Q: What does r2SCAN give for Pt$_3$Ir$_2$ (space group R$\bar{3}$m)?
A: The G-modulus is 104 GPa, the elastic modulus is 279 GPa, the Poisson's ratio is 0.35, the crystallographic density D$_x$ is 21.7 g/cm3, the bulk modulus (K) is 306 GPa and the A^U is 0.53.

Q: What does r2SCAN give for RhFeCaAs$_2$ (space group I$\bar{4}$m2)?
A: The principal EFG component V$_{zz}$ at the Rh site is 2.59 ×10²¹ V/m², the rhodium electric field gradient (EFG) asymmetry parameter is 0.29, the principal EFG component V$_{zz}$ at the As site is 11.7 ×10²¹ V/m², the arsenic electric field gradient (EFG) asymmetry parameter is 0.42, the magnitude of the As quadrupole coupling constant is 88.2 MHz and the highest As NQR frequency is 45.3 MHz.

Task: estimate the r2SCAN result for AlZn$_2$Au$_4$Sc (space group R$\bar{3}$m).
Answer: volume 17 Å³/atom

Task: estimate the HSE06 result for KRb3Pd2H4 (space group Amm2) (-2.4% uniaxial strain along [010]).
Answer: longest Pd bond length in the first coordination shell 1.711 Å and average transverse strain 0.492 %

Q: What does r2SCAN+rVV10 give for NpCdI$_6$ (space group P$\bar{3}$1m)?
A: The ab-plane hole mass is 2.3 m_e and the hole effective mass along the c axis is 10 m_e.

Task: estimate the r2SCAN+rVV10 result for GaNa$_4$Br$_5$ (space group C2/m).
Answer: ΔE$_{hull}$ 50 meV per atom, energy of cohesion 3.02 eV/atom and crystallographic density D$_x$ 3.50 g/cm3

Q: What does r2SCAN give for Y3RhIn3Sn2 (space group P-62m)?
A: The C$_{abs}$/V of a small sphere in water (400–700 nm) is 11 μm²/μm³ and the C$_{abs}$/V of a small sphere in water (700–1350 nm) is 3.5 μm²/μm³.

Q: What does r2SCAN give for Ti$_4$C$_2$PS (space group P$\bar{6}$m2)?
A: The G-modulus is 141 GPa, the elastic modulus is 341 GPa, the Poisson's ratio is 0.20, the crystallographic density D$_x$ is 4.62 g/cm3, the bulk modulus (K) is 192 GPa and the A^U is 0.15.

Q: What does r2SCAN give for Ba2Sc2Sn2O (space group I4/mmm)?
A: The tin 5p occupation number per atom is 3.8, the occupied Sn 5p band center relative to the Fermi level is -1.73 eV, the oxygen 2p occupation number per atom is 5.1 and the occupied O 2p band center relative to the Fermi level is -5.22 eV.

Q: What does r2SCAN+rVV10 give for ordered Rb$_{0.5}$Na$_{0.5}$TlBr$_4$ (space group I$\bar{4}$)?
A: The ab-plane hole mass is 2.7 m_e.

Task: estimate the r2SCAN+U result for V2O4F (space group Cc).
Answer: crystallographic density D$_x$ 3.09 g/cm3

Q: What does r2SCAN give for AgRuCa$_2$N (space group P4/mmm)?
A: The C$_{abs}$/V of a small sphere in water (400–700 nm) is 31 μm²/μm³ and the C$_{abs}$/V of a small sphere in water (700–1350 nm) is 6.0 μm²/μm³.

Task: estimate the r2SCAN+rVV10 result for triclinic UTe2Br2 (space group P-1).
Answer: electron effective mass in a direction tilted 9 degrees from the c axis 4.0 m_e, electron effective mass along a direction 6° from [1$\bar{1}$0] 31 m_e and electron effective mass along a direction 3° from [11$\bar{1}$] 45 m_e

Q: What does r2SCAN give for MoNa$_4$O$_2$N$_2$ (space group P$\bar{1}$)?
A: The electron effective mass along a direction 10° from [1$\bar{1}$0] is 0.60 m_e, the electron effective mass along a direction 10° from [110] is 0.85 m_e and the conduction-band effective mass at 5° from the normal to the (001) plane is 2.3 m_e.

Task: estimate the r2SCAN result for Cr$_5$B (space group Cmcm).
Answer: crystallographic density D$_x$ 6.64 g/cm3, decomposition energy ΔE$_d$ (compound minus competing phases) 34 meV per atom, energy of cohesion 4.04 eV/atom and density of states at the Fermi level 0.29 per eV per atom

Task: estimate the LDA result for MnMo$_2$Ta (space group Immm).
Answer: volume 14 Å³/atom

Task: estimate the r2SCAN result for ZnPt$_5$Sc$_2$ (space group Pbam).
Answer: (ρλ)_max (worst transport axis) 70.0 ×10⁻¹⁶ Ω m²

Task: estimate the r2SCAN+rVV10 result for a configurationally random alloy of InAlAs (In content 48.9%) (space group F$\bar{4}$3m).
Answer: formation energy from the elements -0.5 eV/atom

Q: What does PBEsol give for Fe3Ni5 (space group P4/mmm)?
A: The average DOS within approximately ±0.2 eV of the Fermi level is 0.781 states/eV per atom, the electron spin polarization in an energy window around E$_F$ is -44.44 % and the maximum local spin moment is 2.536 μ_B.

Task: estimate the r2SCAN result for Li3Ag2F4 (space group P-3m1).
Answer: volume 10 Å³/atom

Q: What does r2SCAN give for the (110) surface of La3Nb2N5Se2 (space group I4/mmm) (ending in half a plane of N over La3Nb2NSe2)?
A: The surface formation energy is 0.9 J m⁻².

Q: What does PBEsol+DMFT give for Pt incorporated on the Pd sublattice in PdRhY$_2$ (space group P4/mmm) (site fraction 1/8)?
A: The largest lasting magnetic moment of any d shell in the paramagnetic regime is 0.081 μ_B and the instantaneous d-shell moment (maximum over sites) is 1.183 μ_B.

Task: estimate the r2SCAN + spin-orbit coupling result for electron carriers in SrBaNF (space group R3m).
Answer: thermoelectric power (TEP) at room temperature with doping of 1e+18 per cubic centimetre -500 μV/K, thermoelectric power (TEP) at room temperature with doping of 1e+19 per cubic centimetre -316 μV/K, thermoelectric power (TEP) at room temperature with doping of 1e+20 per cubic centimetre -171 μV/K and thermoelectric power (TEP) at room temperature with doping of 1e+21 per cubic centimetre -57 μV/K

Q: What does r2SCAN give for Ga$_5$IrMg (space group P4/mmm)?
A: The real dielectric function ε$_1$(633 nm) is -0.82 and the imaginary dielectric function ε$_2$(633 nm) is 34.

Q: What does HSE06 give for CsCl$_2$F (space group P4/mmm)?
A: The calculated smallest valence-to-conduction band separation at the same k-point is 4.17 eV.

Task: estimate the PBEsol+DMFT result for Zr3Ir2RhAl3 (space group P-62m).
Answer: largest lasting magnetic moment of any d shell in the paramagnetic regime 0.035 μ_B, instantaneous d-shell moment (maximum over sites) 1.121 μ_B and quasiparticle mass enhancement factor m*/m$_b$ 1.011

Task: estimate the r2SCAN result for Pd5GeP (space group P4/mmm).
Answer: formation energy from the elements -0.5 eV/atom

Task: estimate the a calculation of effective masses (r2SCAN on HSE06's structure, without spin-orbit coupling) result for SnHf$_3$O$_8$ (space group P2).
Answer: splitting between the spin-up and spin-down conduction band minima 0.00 eV, vertical energy gap from the conduction band edge to the next band up 1.12 eV, minimum energy spacing between the highest and second-highest valence bands near the band edge 0.02 eV, minimum eigenvalue of the hole effective-mass tensor 2.01 m_e, largest principal effective mass of holes 6.39 m_e and abs(E$_v$↑ − E$_v$↓) 0.00 eV

Task: estimate the r2SCAN with HSE06 band edges result for Ho incorporated on the Cd sublattice in CdCuAgSiS$_4$ (space group I$\bar{4}$) (at the chemical potential limit most favorable to the defect).
Answer: ΔH$_f$ (E$_F$ = E$_{VBM}$ + E$_g$/2) 1.17 eV

Task: estimate the r2SCAN result for PdRhNi$_2$Si$_2$ (space group P4mm).
Answer: formation energy from the elements -0.7 eV/atom

Q: What does r2SCAN shifted to the HSE06 gap + spin-orbit coupling give for Au$_3$CsSe$_2$ (space group P$\bar{3}$m1)?
A: The calculated energy difference ΔE (absorption onset minus band gap) is 0.14 eV, the threshold energy for direct absorption of 10 per micrometer is 2.83 eV, the absorption coefficient at 589 nm from direct transitions is 0.00 per μm and the η$_{max}$ of an ideal 0.5 μm thick solar cell (direct transitions only) is 13.5 %.

Task: estimate the r2SCAN result for RuNiPt2 (space group Fm-3m).
Answer: net magnetic moment μ 0.7 μB/atom